We ran r²SCAN+rVV10 on PbYCuS3 (Pnma, #62) and found that its K0 is 64 GPa. When Ti2CO (R3m) is calculated with DFT-r2SCAN, the K0 is 238 GPa. When Pt2Fe5Pd (I4/mmm, #139) is calculated with PET-OMat-S (machine-learned potential), the K0 is 153 GPa. When AgPd(IO3)3 (P-1) is calculated with DFT-r2SCAN, the K0 is 27 GPa. When Fe6Ni5Pd (Cmmm) is calculated with DFT-r2SCAN, the K0 is 192 GPa. We ran DFT-r2SCAN on ordered Na0.5Li0.5TiHF6 (C2/c, #15) and found that its K0 is 28 GPa. We ran DFT-r2SCAN on Ba2MgF6 (I4/mmm, #139) and found that its K0 is 68 GPa. When Sr2Pd4Al5 (Pnma, #62) is calculated with DFT-r2SCAN, the K0 is 86 GPa.